First-principles data

monoclinic Rh₂AuAl₈ (C2/m); DFT-r2SCAN; bulk modulus: 134 GPa
Ag2ZnSnTeS3 (Cm); HSE06 + SOC; undoped Seebeck coefficient (600 K): -437 μV/K; undoped Seebeck coefficient (900 K): -288 μV/K
cubic RhBiSe (P2₁3), under 10 GPa pressure; PET-OMat-S (machine-learned potential) (remark: without LO-TO splitting); highest zone-center phonon frequency: 244 cm-1
hexagonal LaAg₃Al₂ (P6/mmm); DFT-r2SCAN; plasma frequency: 4.46 eV; rms Fermi velocity: 5.49 ×10⁵ m/s; resistivity times mean free path: 14.4 ×10⁻¹⁶ Ω m²; lowest plasma frequency: 4.01 eV; highest plasma frequency: 5.25 eV; resistivity times mean free path along best axis: 11.2 ×10⁻¹⁶ Ω m²
monoclinic Y₆Sb₃As₂Se (C2/m); r2SCAN+rVV10; unscreened plasma energy of free electrons: 3.18 eV; least unscreened plasma energy over polarisations: 3.05 eV; lowest plasmon: 0.84 eV; width of clear window above plasmon: 0.14 eV; sunlight absorbed by an opaque piece: 63 %; daylight through a 10 nm film: 39 %
KTiTaO5 (Pnma); DFT-r2SCAN; shear modulus: 36 GPa; Young's modulus: 93 GPa
cubic La₆GdSe₈ (Fm3̄m); PBEsol+SOC; density of states within about 0.4 eV of the Fermi level: 0.751 states/eV per atom; largest spin moment on one atom: 6.632 μB; largest orbital moment on one atom, in size: 0.311 μB
monoclinic TbFeGe₂ (P2₁/m); DFT-r2SCAN (remark: 4f moments left out); largest atomic moment: 1.78 μB; magnetisation: 0.00 T; size of the spin polarisation at Fermi level: 0.00 %; lead of parallel spins over the best other order: -70 meV per magnetic atom
orthorhombic ZrNb₂H₆ (Immm); DFT-r2SCAN; density: 6.32 g/cm³; energy above competing phases: 9 meV/atom; cohesive energy: 4.00 eV/atom; states at Fermi level: 0.26 per eV per atom
cubic YMgPtZn (F4̄3m); DFT-r2SCAN; interband ε2 (0.5 eV): 73; interband ε2 (0.75 eV): 52; interband ε2 (1 eV): 24; interband ε2 (1.25 eV): 12; interband ε2 (1.5 eV): 7.8; interband ε2 (2 eV): 4.6
rhombohedral UHf₃N₄ (R3̄m); DFT-r2SCAN; formation energy: -1.84 eV/atom
rhombohedral Sc₄Pt₂Au (R3̄m); DFT-r2SCAN; mean Bader basin volume (Sc): 11.6 Å³; mean Bader basin volume (Pt): 34.1 Å³; mean Bader basin volume (Au): 25.3 Å³
tetragonal YInBi₂ (P4/mmm); r2SCAN+rVV10; mean Bader basin volume (Y): 17.8 Å³; mean Bader basin volume (In): 26.2 Å³; mean Bader basin volume (Bi): 33.8 Å³
RhCu2Zn6 (C2/m); DFT-r2SCAN; elastic constant (C46): 5.7 GPa
orthorhombic CuGe₂P₃ (Imm2); DFT-r2SCAN; volume: 19.1 Å³/atom
tetragonal Mn₂O₂Se (I4/mmm); DFT-r2SCAN; permittivity at 633 nm (ε1): -5.7; permittivity at 633 nm (ε2): 1.7
tetragonal TiGeO₄ (I4₁/amd); DFT-HSE06; calculated band gap: 4.38 eV
monoclinic Cu₂HgGeTe₂Se₂ (C2), Er substitutional on Hg; r2SCAN+rVV10 with HSE06 band edges (remark: 4f levels left out); transition level above valence band (+1/0): 0.42 eV; transition level below conduction band (+1/0): 0.00 eV
cubic antiperovskite Mg₃SbN; DFT-r2SCAN; electrons per atom (filled shells, Sb 5s): 1.8; band centre from the valence band top (filled shells, Sb 5s): -9.33 eV; electrons per atom (filled shells, Sb 5p): 5.0; band centre from the valence band top (filled shells, Sb 5p): -2.39 eV; electrons per atom (filled shells, N 2p): 5.0; band centre from the valence band top (filled shells, N 2p): -2.94 eV
triclinic Sr₆Al₄AsP₇ (P1); DFT (LDA) (remark: doubtful: it includes the strain energy of another functional's geometry); energy of mixing from Sr3Al2P4 and Sr3Al2As4 in the C2/c structure: -3.143 meV/atom
orthorhombic Sc₂TeS₂ (Immm); HSEsol; calculated least direct gap: 2.11 eV; calculated band gap with spin-orbit coupling: 1.39 eV; density: 3.83 g/cm³; energy above competing phases: 27 meV/atom
L12 NbRh₃, (110) biaxial strain, ε = +3%; DFT-PBEsol; lowest optical phonon at the zone centre (negative if imaginary): 107.8 cm⁻¹
rhombohedral RbGdTeS (R3m); r2SCAN+rVV10; mean Bader basin volume (Rb): 28.6 Å³; mean Bader basin volume (Gd): 18.1 Å³; mean Bader basin volume (Te): 46.2 Å³; mean Bader basin volume (S): 35.6 Å³
KMnCuAs2 (I-4m2); DFT-r2SCAN; net magnetic moment: 0.60 μB/atom
cubic In₇Sn (Fm3̄m); DFT-r2SCAN; mean Bader basin volume (In): 26.0 Å³; mean Bader basin volume (Sn): 28.6 Å³
Y2Cr4Co3C3 (C2/c); DFT-r2SCAN; nearest neighbours (Cr–C): 1.96 Å; nearest neighbours (Y–C): 2.41 Å; nearest neighbours (Co–Co): 2.57 Å
Nb2CoAl4 (Cm); DFT-PBEsol; volume: 15.1 Å³/atom
RbGeH (P21/m); DFT-r2SCAN; calculated band gap: 0.71 eV
cubic H (Pa3̄), under 1 GPa pressure; vdW-DF; lowest optical phonon at the zone centre (negative if imaginary): -84.50 cm⁻¹
Sr2Pd3AlGe4 (P-4m2); DFT-r2SCAN; width of hyperbolic range: 0.00 eV; mean interband ε2 from 800 to 2500 nm: 34
AgHg2BSe4 (I-4); DFT-r2SCAN (remark: without spin-orbit coupling); calculated band gap: 0.08 eV
monoclinic P₄O₃S₆ (P2₁/m); r2SCAN+D4; shear modulus: 7 GPa; Young's modulus: 18 GPa